a test of r2SCAN+U's magnetic order (no splitting calculated) run on NiAs2O6 (P4_2/mnm, no. 136) (remark: not an altermagnet) finished: mean altermagnetic spin-splitting energy calculated with the HSE06 hybrid functional = 0.000 eV